DFT results

HSE06 run on BaO6SnTe in P312, no. 149 finished: clamped-ion dielectric permittivity ε(∞) = 3.12, refractive index = 1.77, birefringence = 0.125, sub-gap reflectivity R = 0.077, electronic polarizability = 14.2 Å³ per formula unit
r2SCAN run on Ca3Ga2P4 in C2/c, no. 15 finished: clamped-ion dielectric permittivity ε(∞) = 8.63, ε_ion = 9.97, refractive index = 2.94, birefringence = 0.208, sub-gap reflectivity R = 0.242, electronic polarizability = 34.4 Å³ per formula unit